Formula  Symmetry  Functional  Result
tetragonal Mg4Ga15Al  P4/mmm  r2SCAN  E above hull 88 meV/atom; E_coh 2.66 eV atom⁻¹; total DOS at the Fermi energy 0.36 per eV per atom; bare Sommerfeld coefficient 17.0 mJ/(mol K²); ρ 5.49 g/cc
Nb2GaC  R3m  PBEsol+DMFT  γel 4.448 mJ/(mol K²)